First-principles data

| Formula | Space group | Method | Extinction coefficient k of the film at 193 nm | Film RI at 193 nm |
|---|---|---|---|---|
| Y3Te2S | P-3m1 | r²SCAN+rVV10, with independent particles | 1.94 | 1.97 |
| zinc-blende aluminum nitride | - | r²SCAN with the gap of HSE06, with independent particles | 0.22 | 2.69 |
| Ti3GeO8 | C222 | r²SCAN with the gap of HSE06, with independent particles | 1.14 | 2.10 |